Simulation summary

Boltzmann equation in r2SCAN run on Ti2Nb3Co4CuGe5 (C2) finished: off-diagonal share of the lattice thermal conductivity at room temperature from r2SCAN Boltzmann transport = 1.62 %, highest-to-lowest directional ratio of lattice thermal conductivity κ_l at room temperature obtained by solving the BTE with r2SCAN force constants = 1.15, κ_lat along the lowest-conductivity axis (T = 300 K, BTE, r²SCAN) = 16.92 W/(m K), r2SCAN Boltzmann-equation mean phonon linewidth relative to frequency at room temperature = 0.36 %, average lattice thermal conductivity at room temperature (r2SCAN) = 18.1 W/(m K)
r2SCAN+U run on La3PuO8 (Cmcm) finished: volume per atom = 14.8 A^3/atom